First-principles data

Ag1 Pd6 Zn1 (space group No. 12) by r²SCAN → Pd–Zn nearest-neighbor distance 2.68 Å, shortest Pd–Pd bond length 2.70 Å, Pd–Ag nearest-neighbor distance 2.79 Å
Ba1 Cs4 Np3 O12 (space group No. 229) by r2SCAN+U → Np–O nearest-neighbor distance 1.88 Å, Ba–O nearest-neighbor distance 2.59 Å, Cs–O nearest-neighbor distance 3.17 Å
Cr2 Ni1 O4 (space group No. 46) by r2SCAN+U → Cr–O nearest-neighbor distance 1.97 Å, Ni–O nearest-neighbor distance 1.97 Å
La3 Mn1 O6 (space group No. 36) by r2SCAN+U → Mn–O nearest-neighbor distance 1.84 Å, La–O nearest-neighbor distance 2.37 Å
Ge1 O4 Sn1 (space group No. 65) by r²SCAN → Ge–O nearest-neighbor distance 1.87 Å, Sn–O nearest-neighbor distance 2.03 Å
Mn1 Mo4 Si3 (space group No. 140) by r²SCAN → shortest Mn–Mn bond length 2.41 Å, shortest Si–Si bond length 2.41 Å, Mn–Si nearest-neighbor distance 2.47 Å, Mo–Si nearest-neighbor distance 2.54 Å
C10H15Br2Cl3O (space group P21) by r2SCAN+rVV10 → H–O nearest-neighbor distance 0.97 Å, C–H nearest-neighbor distance 1.08 Å, shortest C–C bond length 1.33 Å, C–Cl nearest-neighbor distance 1.74 Å, C–Br nearest-neighbor distance 1.97 Å
Fe1 Hf2 Ta1 (space group No. 123) by r²SCAN → Hf–Fe nearest-neighbor distance 2.72 Å, Hf–Ta nearest-neighbor distance 3.02 Å
LaPuNIBr2 (space group C2/m) by r2SCAN+rVV10 → Pu–N nearest-neighbor distance 2.25 Å, La–N nearest-neighbor distance 2.49 Å, Pu–Br nearest-neighbor distance 2.98 Å, La–I nearest-neighbor distance 3.34 Å
B7 Rh1 Y3 (space group No. 63) by r²SCAN → shortest B–B bond length 1.75 Å, Rh–B nearest-neighbor distance 2.32 Å, Y–B nearest-neighbor distance 2.63 Å
double perovskite NaLa2RuO6 by r²SCAN → Ru–O nearest-neighbor distance 1.95 Å, Na–O nearest-neighbor distance 2.26 Å, La–O nearest-neighbor distance 2.39 Å
Ac1 Ba2 O6 Pu1 (space group No. 14) by r2SCAN+U → Pu–O nearest-neighbor distance 2.14 Å, Ac–O nearest-neighbor distance 2.47 Å, Ba–O nearest-neighbor distance 2.67 Å
Pd6 Si1 Sn2 (space group No. 189) by r²SCAN → Pd–Si nearest-neighbor distance 2.43 Å, Pd–Sn nearest-neighbor distance 2.67 Å
Sr3Mo2N6 (space group Imm2) by r²SCAN → Mo–N nearest-neighbor distance 1.79 Å, Sr–N nearest-neighbor distance 2.58 Å
Gd6NiCl10 (space group P-1) by r2SCAN+rVV10 → Gd–Ni nearest-neighbor distance 2.61 Å, Gd–Cl nearest-neighbor distance 2.69 Å
Cu1 F5 Pd1 Tl1 (space group No. 74) by r2SCAN+U → Cu–F nearest-neighbor distance 1.91 Å, Pd–F nearest-neighbor distance 1.97 Å, Tl–F nearest-neighbor distance 2.77 Å
Ba3O2F (space group Immm) by r²SCAN → Ba–O nearest-neighbor distance 2.67 Å, Ba–F nearest-neighbor distance 2.77 Å
Al2 Au3 In1 Pd3 (space group No. 189) by r²SCAN → Au–Al nearest-neighbor distance 2.54 Å, Pd–In nearest-neighbor distance 2.76 Å
CrP2F (space group Cmcm) by r²SCAN → Cr–F nearest-neighbor distance 2.03 Å, shortest P–P bond length 2.22 Å
B1 Ba1 Bi1 S4 (space group No. 11) by r²SCAN → B–S nearest-neighbor distance 1.92 Å, Bi–S nearest-neighbor distance 2.69 Å, Ba–S nearest-neighbor distance 3.19 Å
FrMgCoF6 (space group Imma) by r2SCAN+U → Co–F nearest-neighbor distance 1.89 Å, Mg–F nearest-neighbor distance 1.94 Å, Fr–F nearest-neighbor distance 3.11 Å
LaYNi2P2 (space group P-3m1) by r²SCAN → Ni–P nearest-neighbor distance 2.27 Å, Y–P nearest-neighbor distance 2.95 Å, La–Ni nearest-neighbor distance 3.07 Å
K1 O2 Pa1 Se1 (space group No. 99) by r²SCAN → Pa–O nearest-neighbor distance 2.16 Å, Pa–Se nearest-neighbor distance 2.81 Å, K–O nearest-neighbor distance 2.97 Å
Ga6 Mg3 Zn5 (space group No. 59) by r²SCAN → Zn–Ga nearest-neighbor distance 2.48 Å, shortest Ga–Ga bond length 2.63 Å, Mg–Ga nearest-neighbor distance 2.88 Å, Mg–Zn nearest-neighbor distance 2.90 Å